Co2Ga3Sc2 (C2/m); DFT (r2SCAN); total magnetic moment: 0.00 μB/formula unit
AlIn5Sr2 (P4/mmm); DFT (PBEsol); total magnetic moment: 0.00 μB/formula unit
AgLa6Mg (I4/mmm); DFT (r2SCAN); total magnetic moment: 0.00 μB/formula unit
FeLi2NiO4 (I-4m2); DFT (r2SCAN); total magnetic moment: 0.00 μB/formula unit
BaS2 (C2/c); r2SCAN+rVV10; total magnetic moment: 0.00 μB/formula unit
B2MgO8Si2 (Pnma); DFT (r2SCAN); total magnetic moment: 0.00 μB/formula unit
LaOSbSe2 (P4/nmm); rev-vdW-DF2; total magnetic moment: 0.00 μB/formula unit
Ag2BiGeO5 (P-1); r2SCAN+rVV10; total magnetic moment: 0.00 μB/formula unit
CdGa2HfN4 (R3m); r2SCAN+rVV10; total magnetic moment: 0.00 μB/formula unit
LaNi3 (R-3m); DFT (r2SCAN); total magnetic moment: 0.29 μB/formula unit
Cr2Se2Te (R3m); rev-vdW-DF2 (remark: another spin order may be lower); total magnetic moment: 6.00 μB/formula unit
ClF5Mn3 (Cmmm); r2SCAN+U; total magnetic moment: 0.00 μB/formula unit
zircon-type ytterbium(III) phosphate; DFT (LDA); total magnetic moment: 1.00 μB/formula unit
AlBeN4PZn (I-4); DFT (r2SCAN); total magnetic moment: 0.00 μB/formula unit
Ga3Ge2 (R-3m); DFT (r2SCAN); total magnetic moment: 0.00 μB/formula unit
AgMnO8S2 (P-1); r2SCAN+U; total magnetic moment: 4.00 μB/formula unit
Be16CuTi2 (R3m); DFT (r2SCAN); total magnetic moment: 0.00 μB/formula unit
GeInSe3 (R-3); vdW-DF3-opt2; total magnetic moment: 0.00 μB/formula unit
Gd2O5Ru (C2); DFT (r2SCAN); total magnetic moment: 0.00 μB/formula unit
BiO3Y3 (C2/m); DFT (PBEsol); total magnetic moment: 0.00 μB/formula unit
VO2 (vanadium(IV) oxide) (Cmcm); PBEsol+SOC (remark: other calculations of this phase find no net moment); total magnetic moment: 1.00 μB/formula unit
Fe6GaSn (P4/mmm); DFT (PBEsol) (remark: another spin order may be lower); total magnetic moment: 13.43 μB/formula unit
Br3KV (P63/mmc); r2SCAN+U+rVV10; total magnetic moment: 0.00 μB/formula unit
Li3YI6 (lithium yttrium iodide) (C2); r2SCAN+rVV10; total magnetic moment: 0.00 μB/formula unit
Cu5Gd3S8Tl2 (Cm); DFT (r2SCAN); total magnetic moment: 0.00 μB/formula unit
AuCdZn2 (Cmcm); DFT (PBEsol); total magnetic moment: 0.00 μB/formula unit
Pr2O2Te (I4/mmm); DFT (r2SCAN) (remark: other calculations of this phase find no net moment); total magnetic moment: 4.0 μB/formula unit
AlAs2Nb2Si (P-4m2); DFT (PBEsol); total magnetic moment: 0.00 μB/formula unit
FeRu2Sc3 (P4/mmm); DFT (r2SCAN); total magnetic moment: 0.00 μB/formula unit
AlO6PSn2 (P-31c); r2SCAN+rVV10; total magnetic moment: 0.00 μB/formula unit
CrLa2O6V (P4/mmm); TPSS (remark: another spin order may be lower); total magnetic moment: 4.95 μB/formula unit
In2LiNi (Fm-3m); r2SCAN+rVV10; total magnetic moment: 0.00 μB/formula unit